DFT results

We ran PBE+D3 on chromium tetraphosphide (space group C2/c, monoclinic) and found that its magnetic moment per formula unit is 0.00 μB.
We ran PBEsol on the lanthanum carbide LaC₆ (space group P6₃/mmc, hexagonal) and found that its magnetic moment per formula unit is 0.00 μB.
When the lanthanum cobalt germanide LaCoGe (space group P4/nmm, tetragonal) is calculated with PBEsol+SOC (remark: other calculations of this phase find no net moment), the magnetic moment per formula unit is 0.64 μB.
We ran r2SCAN on Pu₂Cl₃F₂ (space group C2/m, monoclinic) and found that its magnetic moment per formula unit is 11.00 μB.
When the rubidium scandium manganese chloride RbScMnCl₆ (space group P312, trigonal) is calculated with r2SCAN (remark: another spin order may be lower), the magnetic moment per formula unit is 5.00 μB.
When the scandium hafnium titanium nitride ScHf₂Ti₆N₉ (space group R3̄, rhombohedral) is calculated with r2SCAN, the magnetic moment per formula unit is 0.00 μB.
When the nickel zirconium telluride Ni₅Zr₃Te₆ (space group P1, triclinic) is calculated with r²SCAN+rVV10, the magnetic moment per formula unit is 0.00 μB.
When the radium molybdenum fluoride RaMoF₆ (space group R3̄m, rhombohedral) is calculated with r²SCAN+SOC (remark: another spin order may be lower), the magnetic moment per formula unit is 2.00 μB.